First-principles data

B2 CoAl [Pm-3m] by PBE -> conventional cell volume 23.32 Å³, number of formula units Z 1
Sb$_2$AlFeO$_6$ [Pmm2, orthorhombic] by PBEsol (remark: not the ground state) -> unit cell volume 120.9 Å³, number of atoms in the cell 10, volume per atom 12.09 Å³
Mn$_3$Al intermetallic [Fm$\bar{3}$m, cubic] by r2SCAN -> cell volume 235.2 Å³, number of atoms in the cell 16
Sn8PbGe [P4/m] by PBEsol -> cell volume V (10 atoms) 261.0 Å³